DFT results

r2SCAN+rVV10 run on CsCuSe3Zr in Cmcm, No. 63 finished: convex hull distance ΔE_hull = 0.0 meV atom⁻¹, cohesive energy = 4.52 eV atom⁻¹, density ρ = 5.51 g/cc
r2SCAN run on Cs2PuO2(OH)2 in P-1 finished: convex hull distance ΔE_hull = 93 meV atom⁻¹, cohesive energy = 4.33 eV atom⁻¹, density ρ = 5.98 g/cc, E_form (SOC) = -2.050 eV atom⁻¹
r2SCAN+U run on Ca2TiNbO6 in P21/m finished: convex hull distance ΔE_hull = 12 meV atom⁻¹, density ρ = 4.43 g/cc
r2SCAN+rVV10 run on C14H11N3O2S in P-1, No. 2 finished: convex hull distance ΔE_hull = 314 meV atom⁻¹, cohesive energy = 5.09 eV atom⁻¹, density ρ = 1.52 g/cc
r2SCAN+rVV10 run on TlInSnBr6 in P312 finished: convex hull distance ΔE_hull = 53 meV atom⁻¹, cohesive energy = 2.83 eV atom⁻¹, density ρ = 4.76 g/cc, E_form (SOC) = -0.872 eV atom⁻¹
r2SCAN+rVV10 run on CsZnInCl4 in P21/m finished: convex hull distance ΔE_hull = 3 meV atom⁻¹, cohesive energy = 3.10 eV atom⁻¹, density ρ = 3.65 g/cc
r2SCAN+U run on Ca5Co2Nb4O18 in Pc, No. 7 finished: convex hull distance ΔE_hull = 53 meV atom⁻¹, density ρ = 4.81 g/cc
r2SCAN run on AlMnPb2S5 in Cmc21, No. 36 finished: convex hull distance ΔE_hull = 35 meV atom⁻¹, cohesive energy = 3.91 eV atom⁻¹, density ρ = 5.36 g/cc, E_form (SOC) = -0.829 eV atom⁻¹
r2SCAN run on Bi2MgO5 in Pbca finished: convex hull distance ΔE_hull = 34 meV atom⁻¹, cohesive energy = 4.10 eV atom⁻¹, density ρ = 7.77 g/cc, E_form (SOC) = -1.423 eV atom⁻¹
r2SCAN run on alpha-BiB3O6 in C2 finished: convex hull distance ΔE_hull = 12 meV atom⁻¹, cohesive energy = 6.09 eV atom⁻¹, density ρ = 4.93 g/cc, E_form (SOC) = -2.246 eV atom⁻¹; vs observed: density 4.9 g/cm³
r2SCAN+rVV10 run on BaCuSr2 in Cmcm, No. 63 finished: convex hull distance ΔE_hull = 90 meV atom⁻¹, cohesive energy = 2.50 eV atom⁻¹, density ρ = 3.65 g/cc
r2SCAN run on CeLi2O6Te in R-3, No. 148 finished: convex hull distance ΔE_hull = 30 meV atom⁻¹, cohesive energy = 4.91 eV atom⁻¹, density ρ = 5.29 g/cc, E_form (SOC) = -2.256 eV atom⁻¹
r2SCAN+rVV10 run on Au2K2NpSe4 in C2/m, No. 12 finished: convex hull distance ΔE_hull = 38 meV atom⁻¹, cohesive energy = 3.87 eV atom⁻¹, density ρ = 7.32 g/cc, E_form (SOC) = -1.059 eV atom⁻¹
r2SCAN+U run on Fe5O12Si3 in Cc, No. 9 finished: convex hull distance ΔE_hull = 42 meV atom⁻¹, density ρ = 4.55 g/cc
r2SCAN+rVV10 run on RbLi2PuI6 in R3 finished: convex hull distance ΔE_hull = 50 meV atom⁻¹, cohesive energy = 3.07 eV atom⁻¹, density ρ = 4.80 g/cc, E_form (SOC) = -1.398 eV atom⁻¹
r2SCAN+rVV10 run on Cl8Cu2PdTl in P-1, No. 2 finished: convex hull distance ΔE_hull = 96 meV atom⁻¹, cohesive energy = 2.89 eV atom⁻¹, density ρ = 4.20 g/cc, E_form (SOC) = -0.756 eV atom⁻¹